ilmenite-type zinc metagermanate, p-type transport by PBEsol on HSE06 bands (remark: The mobility isn't shown to be converged with the carriers' mesh of wavevectors; At their thermal speed the carriers would travel less than 0.5 nm between collisions, so transport in bands, which the calculation assumes, doesn't hold) -> drift mobility at 300 K 3.6 cm²/(V s), weighted mobility at 300 K 130 cm²/(V s), diffusion coefficient at 300 K 0.093 cm²/s, momentum relaxation time at 300 K 6.1 fs, conductivity mass at 300 K 3.0 m_e, density of states mass of all valleys at 300 K 11 m_e
Al2SbAs (P-4m2), holes by PBEsol on HSE06 bands + SOC -> drift mobility at 300 K 630 cm²/(V s), weighted mobility at 300 K 110 cm²/(V s), diffusion coefficient at 300 K 16 cm²/s, momentum relaxation time at 300 K 140 fs, acoustic branches share of resistance to nearest 5 percent 10, conductivity mass at 300 K 0.39 m_e
wurtzite cadmium telluride (P6$_{3}$mc), electron transport by PBEsol on HSE06 bands + SOC -> drift mobility at 300 K 1500 cm²/(V s), weighted mobility at 300 K 48 cm²/(V s), diffusion coefficient at 300 K 39 cm²/s, momentum relaxation time at 300 K 92 fs, acoustic branches share of resistance to nearest 5 percent 0.00, conductivity mass at 300 K 0.11 m_e
Mg4Te3Se (P-4m2), electrons by PBEsol on HSE06 bands + SOC -> drift mobility at 300 K 320 cm²/(V s), weighted mobility at 300 K 34 cm²/(V s), diffusion coefficient at 300 K 8.3 cm²/s, momentum relaxation time at 300 K 43 fs, acoustic branches share of resistance to nearest 5 percent 5, conductivity mass at 300 K 0.24 m_e